Computed values

According to r²SCAN, RhAuSb4 (P21/c, #14) has a colour parameter L* of 82, a CIE 1976 a* coordinate of 0.00, a CIELAB yellow-blue coordinate b* of 2 and a metric chroma C*ab of 2.
According to r²SCAN, Y6Pt2In (Immm, #71) has a colour parameter L* of 77, a CIE 1976 a* coordinate of 0.00, a CIELAB yellow-blue coordinate b* of 6 and a metric chroma C*ab of 6.
According to r²SCAN, PdGe (P63/mmc, #194) has a colour parameter L* of 82, a CIE 1976 a* coordinate of -1, a CIELAB yellow-blue coordinate b* of 2 and a metric chroma C*ab of 2.
According to r²SCAN, IrPtIn2 (P4/mmm, #123) has a colour parameter L* of 75, a CIE 1976 a* coordinate of 0.00, a CIELAB yellow-blue coordinate b* of 0.00 and a metric chroma C*ab of 1.
At the r²SCAN level, Zr3Co (Cmcm) shows a colour parameter L* of 81, a CIE 1976 a* coordinate of -2, a CIELAB yellow-blue coordinate b* of 3 and a metric chroma C*ab of 4.
According to r²SCAN, Zr2AuIn (I4/mmm) has a colour parameter L* of 71, a CIE 1976 a* coordinate of 2, a CIELAB yellow-blue coordinate b* of -2 and a metric chroma C*ab of 3.
At the r²SCAN level, L12 LaPb3 (Pm-3m) shows a colour parameter L* of 87, a CIE 1976 a* coordinate of 0.00, a CIELAB yellow-blue coordinate b* of 4 and a metric chroma C*ab of 4.
At the r²SCAN level, Sr2RhSn8 (P4/mmm, #123) shows a colour parameter L* of 88, a CIE 1976 a* coordinate of 0.00, a CIELAB yellow-blue coordinate b* of 4 and a metric chroma C*ab of 4.
According to r²SCAN, VRh8Ga2 (C2/m, #12) has a colour parameter L* of 88, a CIE 1976 a* coordinate of 0.00, a CIELAB yellow-blue coordinate b* of 1 and a metric chroma C*ab of 1.
At the r²SCAN level, Mg4In10Ga (I4/m, #87) shows a colour parameter L* of 92, a CIE 1976 a* coordinate of 0.00, a CIELAB yellow-blue coordinate b* of 3 and a metric chroma C*ab of 3.
At the r²SCAN level, CaYGaGe (Amm2, #38) shows a colour parameter L* of 70, a CIE 1976 a* coordinate of 3, a CIELAB yellow-blue coordinate b* of -4 and a metric chroma C*ab of 5.
According to r²SCAN+rVV10, Ru2I5Br (Amm2, #38) has a colour parameter L* of 64, a CIE 1976 a* coordinate of -4, a CIELAB yellow-blue coordinate b* of 5 and a metric chroma C*ab of 6.
According to r²SCAN, TiNi6Zn5 (P2/m) has a colour parameter L* of 81, a CIE 1976 a* coordinate of 0.00, a CIELAB yellow-blue coordinate b* of 5 and a metric chroma C*ab of 5.
According to r²SCAN, ThTiPt4Al2 (R-3m) has a colour parameter L* of 78, a CIE 1976 a* coordinate of -1, a CIELAB yellow-blue coordinate b* of 4 and a metric chroma C*ab of 4.
At the r²SCAN level, Zr2Au3 (P4/nmm, #129) shows a colour parameter L* of 78, a CIE 1976 a* coordinate of -2, a CIELAB yellow-blue coordinate b* of 2 and a metric chroma C*ab of 3.
According to r²SCAN, AuAs2Te (P2/m, #10) has a colour parameter L* of 90, a CIE 1976 a* coordinate of 1, a CIELAB yellow-blue coordinate b* of 1 and a metric chroma C*ab of 2.
At the r²SCAN level, CaMg5Rh2 (Immm, #71) shows a colour parameter L* of 83, a CIE 1976 a* coordinate of 2, a CIELAB yellow-blue coordinate b* of 9 and a metric chroma C*ab of 9.
According to r²SCAN, CaCo2AsP (I4mm, #107) has a colour parameter L* of 74, a CIE 1976 a* coordinate of -2, a CIELAB yellow-blue coordinate b* of 11 and a metric chroma C*ab of 11.
At the r²SCAN level, Ta2PdAl3 (P63/mmc, #194) shows a colour parameter L* of 77, a CIE 1976 a* coordinate of 0.00, a CIELAB yellow-blue coordinate b* of 0.00 and a metric chroma C*ab of 0.00.
According to r²SCAN, Mn2VGe (Fm-3m, #225) has a colour parameter L* of 78, a CIE 1976 a* coordinate of 2, a CIELAB yellow-blue coordinate b* of 2 and a metric chroma C*ab of 3.
At the r²SCAN level, Sr2CaPt4Ga3 (P-4m2, #115) shows a colour parameter L* of 75, a CIE 1976 a* coordinate of -3, a CIELAB yellow-blue coordinate b* of 11 and a metric chroma C*ab of 11.
At the r²SCAN level, ZrCrAs (P-62m, #189) shows a colour parameter L* of 78, a CIE 1976 a* coordinate of -3, a CIELAB yellow-blue coordinate b* of 1 and a metric chroma C*ab of 3.
At the r²SCAN level, La2NiGe3 (P6/mmm, #191) shows a colour parameter L* of 76, a CIE 1976 a* coordinate of -2, a CIELAB yellow-blue coordinate b* of 8 and a metric chroma C*ab of 9.
According to r²SCAN, La2CoGa10 (I4/mmm) has a colour parameter L* of 83, a CIE 1976 a* coordinate of 0.00, a CIELAB yellow-blue coordinate b* of 6 and a metric chroma C*ab of 6.
According to r²SCAN, CaSc2Se3 (Immm, #71) has a colour parameter L* of 38, a CIE 1976 a* coordinate of 27, a CIELAB yellow-blue coordinate b* of -5 and a metric chroma C*ab of 28.
At the r²SCAN level, ZrPdZnAl (F-43m) shows a colour parameter L* of 72, a CIE 1976 a* coordinate of 7, a CIELAB yellow-blue coordinate b* of 0.00 and a metric chroma C*ab of 7.
According to r²SCAN, Sc3Zr (P63/mmc, #194) has a colour parameter L* of 80, a CIE 1976 a* coordinate of 1, a CIELAB yellow-blue coordinate b* of -2 and a metric chroma C*ab of 2.
At the r²SCAN level, Ba2In2Sn5 (P4/mmm, #123) shows a colour parameter L* of 86, a CIE 1976 a* coordinate of 3, a CIELAB yellow-blue coordinate b* of 3 and a metric chroma C*ab of 4.
At the r²SCAN level, Sr2Pd6P (C2/m, #12) shows a colour parameter L* of 74, a CIE 1976 a* coordinate of 3, a CIELAB yellow-blue coordinate b* of 2 and a metric chroma C*ab of 4.
According to r²SCAN, Mg2IrSi2 (C2/m, #12) has a colour parameter L* of 74, a CIE 1976 a* coordinate of 0.00, a CIELAB yellow-blue coordinate b* of 0.00 and a metric chroma C*ab of 0.00.
According to r²SCAN, Zr3Pd12Ag (P4/mmm, #123) has a colour parameter L* of 84, a CIE 1976 a* coordinate of -4, a CIELAB yellow-blue coordinate b* of 1 and a metric chroma C*ab of 4.
At the r²SCAN+rVV10 level, SrMnGaP (P4/nmm, #129) shows a colour parameter L* of 69, a CIE 1976 a* coordinate of 6, a CIELAB yellow-blue coordinate b* of 4 and a metric chroma C*ab of 8.